Formula & Theory & Remark & Result \\
\hline
P-4m2 InGaAs2(112) [zincblende (110)] on P42/mnm MnF2(100) & r2SCAN+rVV10 & - & interface separation energy 0.383 J m-2; shortest interatomic distance across the interface 2.34 Å; interfacial dipole shift -0.372 eV \\
monoclinic TiS3 (001) on top of B1 KI (100) & r2SCAN+rVV10 & - & interface separation energy 0.23 J m-2; shortest interatomic distance across the interface 3.45 Å; interfacial dipole shift 0.10 eV \\
monoclinic ZrS3 (001) on top of rhombohedral GeSb2Te4 (0001) & r2SCAN+rVV10 & - & interface separation energy 0.29 J m-2; shortest interatomic distance across the interface 3.75 Å; interfacial dipole shift 0.05 eV \\
bcc Na (110) on top of orthorhombic GdAlO3 (100) & r2SCAN+rVV10 & this method failed a lab check: work of separation & interface separation energy 0.705 J m-2 \\